MgSc2Te4 (space group Fd-3m), T = 300 K by r2SCAN+rVV10 → third- to second-order force ratio F_3/F_2 in percent at classical thermal displacements 21, 4ph percentage of the scattering rate of heat-carrying modes 11, wave-like tunneling share of κ_L in percent 4
MgCoIrSn (space group F-43m) by MS-B86bl → magnetic moment 0.3 μ_B/atom
LaFeN2 (space group P3121) by DFT (r2SCAN) → one-dimensional rms displacement of La atoms at 298 K 0.073 Å, one-dimensional rms displacement of Fe atoms at 298 K 0.064 Å, one-dimensional rms displacement of N atoms at 298 K 0.086 Å
P63/mcm Nb5N6(0001) on P-3m1 Co2AlSi2(0001) by r2SCAN+rVV10 → work of separation per unit area 2.31 J/m², shortest nearest-neighbor distance across the interface 2.54 Å, contact potential difference Φ(Nb5N6) − Φ(Co2AlSi2) -1.57 eV